DFT results

Crystal, Symmetry, Theory, Spin moment per Yb atom [μ_B]
NaYbS2, R-3m, r2SCAN+D3, 0.77